{"compound": "monoclinic SrMnNiGa2", "space_group": "C2", "method": "PET-OMat-S (machine-learned potential)", "atomic volume [Å³/atom]": 19.6}
{"compound": "monoclinic Ti3Se2S4", "space_group": "C2/m", "method": "vdW-DF3-opt2", "atomic volume [Å³/atom]": 19.6}
{"compound": "SnTiSe4", "space_group": "P-42c", "method": "DFT (r2SCAN)", "atomic volume [Å³/atom]": 30.1}
{"compound": "hexagonal ScBC", "space_group": "P63/mmc", "method": "DFT (r2SCAN)", "atomic volume [Å³/atom]": 8.9}
{"compound": "Zn3SSe2", "space_group": "Cc", "method": "PET-OMAD-S (machine-learned potential)", "atomic volume [Å³/atom]": 21.3}
{"compound": "Na2CeCuF8", "space_group": "P-1", "method": "DFT (r2SCAN)", "atomic volume [Å³/atom]": 13.4}
{"compound": "tetragonal Al2Se2Te", "space_group": "I41md", "system": "-1.5% uniaxial strain along [100]", "method": "PET-OMAD-S (machine-learned potential)", "atomic volume [Å³/atom]": 27.8}
{"compound": "monoclinic K3Sr2OsO6", "space_group": "C2/m", "method": "DFT (r2SCAN)", "atomic volume [Å³/atom]": 16.1}